Calculated properties

Calculations on tetragonal Ag3Zn2Al [P4/mmm, #123] with r2SCAN meta-GGA yield a DOS(E_F) of 0.20 per eV per atom.

As measured, FeB (Pnma) has a Young's modulus of 343.23 GPa (293 K) and a Poisson's ratio of 0.15. With r²SCAN+D4, we obtain for B27 iron monoboride an effective isotropic shear modulus μ of 169 GPa, a polycrystalline elastic modulus E of 412 GPa, a Poisson's ratio (polycrystalline average) of 0.217, a C11 of 365 GPa, a C12 of 179 GPa and a C13 of 127 GPa.

With r2SCAN meta-GGA, we obtain for orthorhombic Hf2NbC3 [Pnma, #62] a calculated E_gap of 0.00 eV.

With r²SCAN + spin-orbit coupling, we obtain for valence-band holes in cubic Zn3Sb4O6F6 [I-43m, #217] a max. power factor/τ (T = 300 K) of 29 ×10¹⁰ W/(m K² s), a max. power factor/τ (T = 600 K) of 43 ×10¹⁰ W/(m K² s) and a max. power factor/τ (T = 900 K) of 47 ×10¹⁰ W/(m K² s).

Calculations on rhombohedral Mg2NiWO6 [R3, #146] with r²SCAN+U yield an atomic volume of 10.4 Å³/atom.

Calculations on rhombohedral RbBrCl2 [R-3m, #166] with DFT-LDA yield a conduction-band effective mass of 0.90 m₀.

With GW (G0W0@r²SCAN), we obtain for monoclinic RhSbP [P21/c, #14] a Z_VBM of 0.78 and a quasiparticle residue at the bottom of the conduction band of 0.77.

With rVV10, we obtain for a sheet of Mn2SSe2 (two layers, turned 180°, Se over S) a magnetic moment per atom of 1.55 Bohr magnetons per atom.

Calculations on trigonal Ti3Ni4Ga2 [P-3m1, #164] with r2SCAN meta-GGA yield a reflectivity (450 nm) of 53 %, a reflectivity (550 nm) of 50 %, a reflectivity (633 nm) of 46 % and a reflectivity (650 nm) of 46 %.

Calculations on trigonal Ca2TeCl2 [P-3m1, #164] with WC yield a lowest optical phonon frequency at Γ (imaginary shown as negative) of 108.9 1/cm.

Calculations on trigonal Na2RhO2F [P-3m1, #164] with optB88-vdW yield a lowest optical phonon frequency at Γ (imaginary shown as negative) of 118.8 1/cm.

With HSE06 hybrid DFT, we obtain for monoclinic CuMgMn3O8 [Cm, #8] a highest Mn on-site moment magnitude within atom-centered spheres of 2.67 μB, a highest Cu on-site moment magnitude within atom-centered spheres of 0.73 μB and a highest O on-site moment magnitude within atom-centered spheres of 0.12 μB.

With PET-MAD-S 1.6 (machine-learned potential), we obtain for trigonal In2Ga5AlAs8 [P3m1, #156] a lowest optical phonon frequency at Γ (imaginary shown as negative) of 27.19 1/cm, a directionally averaged lattice thermal conductivity κ_L at 300 K of 16.65 W/m-K, a κ_lat ⊥ c at 300 K of 20.10 W/m-K, a κ_L,c(300 K) of 9.743 W/m-K and an isotropic average of the lattice thermal conductivity tensor at 300 K in the absence of isotopic disorder of 16.86 W/m-K.

Calculations on monoclinic Cu2Te2Se5 [C2/m, #12] with r²SCAN + spin-orbit coupling (remark: The undoped crystal's own electrons and holes change the coefficient by 10 μV/K or more up to 10²¹ per cm³ at 300 K, up to 10²¹ at 600 K and up to 10²¹ at 900 K, and the second set's often at heavier doping and lower temperature too. Those values hang on the overlap, and on giving electrons and holes the same relaxation time. r2SCAN can close a real gap) yield a Seebeck coeff. (intrinsic, 3rd most conductive direction, 300 K) of 1 uV/K, a Seebeck coeff. (intrinsic, 3rd most conductive direction, 600 K) of 2 uV/K and a Seebeck coeff. (intrinsic, 3rd most conductive direction, 900 K) of 7 uV/K.

With r2SCAN meta-GGA, we obtain for monoclinic Ca2PdSnO6 [P21/c, #14] a shear modulus μ of 79.7 GPa, a Young's modulus (Y) of 206 GPa, a Poisson's ratio (μ) of 0.29, a density ρ of 5.60 g/cm^3, a bulk modulus of 168 GPa and an A^U of 0.20.

With r2SCAN meta-GGA, we obtain for monoclinic Pb2Cu(BO3)2 [P21/c, #14] (300 K) a κ_L of 1.6 W/m-K, a monoisotopic lattice thermal conductivity of 1.6 W/m-K, a κ_lat (grain size 100 nm) of 1.3 W/m-K, a thermal diffusivity of the lattice of 0.68 mm²/s, a C_V/V of 2.28 MJ/(m³ K) and an anharmonic phonon linewidth as a percentage of phonon frequency (weighted by heat capacity) of 4.3.

With r2SCAN meta-GGA, we obtain for Zr3SnB [Cmcm] an elastic stiffness constant C11 of 201 GPa, an elastic stiffness constant C12 of 91.3 GPa, an elastic stiffness constant C13 of 77.2 GPa, an elastic stiffness constant C22 of 161 GPa, an elastic stiffness constant C23 of 71.3 GPa and an elastic stiffness constant C33 of 264 GPa.

With r2SCAN meta-GGA, we obtain for LaZnSn [P63/mmc] (remark: metallic, and in good metals electrons carry most of the heat) an electronic thermal conductivity LσT at 300 K (Wiedemann–Franz) of 13 W/m-K, a ratio of bulk to shear moduli (K/G) of 1.43, a longitudinal speed of sound of 4.26 km/s, a shear wave velocity of 2.56 km/s, a mean sound velocity v_m of 2.83 km/s, a T_Debye of 284 K and a minimum lattice thermal conductivity κ_min of 0.59 W/m-K.

Calculations on monoclinic Na3P3O6N3H3·H2O [C2, #5] with r2SCAN meta-GGA yield a longitudinal e_max of 0.11 C m⁻², a maximum d_33 over all directions of 2.2 pC/N, a max. piezo charge constant d (shear mode) of 4.9 pC/N, a magnitude of the hydrostatic piezoelectric coefficient d_h of 0.4 pC/N, a longitudinal g_max of 47.3 mV m/N and a largest squared thickness coupling factor of 0.3 %.

With r2SCAN meta-GGA, we obtain for ZrIrSb [F-43m] a root-mean-square displacement of Zr along one axis at 298 K of 0.059 Å, a root-mean-square displacement of Ir along one axis at 298 K of 0.060 Å and a root-mean-square displacement of Sb along one axis at 298 K of 0.062 Å.

Calculations on Sr2WTiO6 [C2/m] with optB88-vdW yield a N(E) within ~0.2 eV of E_F of 0.283 states/eV per atom.

Calculations on In0.875Ga0.125As/In0.25Al0.75As0.8125Sb0.1875 on In0.625Al0.375As(001) with HSE06 + spin-orbit coupling yield a conduction-band offset (In0.25Al0.75As0.8125Sb0.1875 minus In0.875Ga0.125As) of 0.998 eV, a valence-band offset (In0.875Ga0.125As minus In0.25Al0.75As0.8125Sb0.1875) of 0.213 eV, a calculated band gap of In0.875Ga0.125As of 0.362 eV and a calculated band gap of In0.25Al0.75As0.8125Sb0.1875 of 1.57 eV.

Calculations on holes in LaAuGe [P63mc] with r²SCAN + spin-orbit coupling (remark: The undoped crystal's own electrons and holes change the coefficient by 10 μV/K or more up to 10²⁰ per cm³ at 300 K, up to 10²⁰ at 600 K and up to 10²¹ at 900 K, and the second set's often at heavier doping and lower temperature too. Those values, of which some even have their sign reversed, hang on the overlap, and on giving electrons and holes the same relaxation time. r2SCAN can close a real gap) yield a max. power factor/τ (T = 300 K) of 0.95 ×10¹⁰ W/(m K² s) and a max. power factor/τ (T = 900 K) of 3.5 ×10¹⁰ W/(m K² s).

With r²SCAN+rVV10, we obtain for the (001) facet of tetragonal silicon disulfide [P42/nmc, #137] a valence band maximum below the vacuum level of 5.88 eV.